Computed values

compound & space group & method & result \\
\hline
MoTa2O8 & Cmm2 & SCAN & cell volume 303.1 Å³; number of atoms in the cell 22 \\
cubic VCaO3 & Pm-3m & MACE-MPA-0 (machine-learned potential) & unit-cell volume (5 atoms) 57.44 Å³ \\
NbMgB4 & P6/mmm & DFT-r2SCAN & volume of the unit cell 56.52 Å³; number of atoms in the cell 6; volume per atom 9.420 Å³ \\
TiCaF6 & R-3 & r²SCAN+rVV10 & unit cell volume (hexagonal axes) 339.8 Å³; number of atoms in the cell 24 \\
ordered CaS0.5Se0.5 & P4/mmm & optB88-vdW & cell volume (4 atoms) 98.79 Å³ \\
Al4Cu & R-3m & EAM (force field) & cell volume (hexagonal axes) 221.7 Å³; number of formula units Z 3; volume per atom 14.78 Å³ \\
dolomite CaMgC2O6 & R-3 & RPBE & unit cell volume (hexagonal axes) 346.5 Å³; number of formula units Z 3 \\
SiSe2 & Ibam & PBE+D3(BJ) & unit-cell volume (12 atoms) 324.4 Å³ \\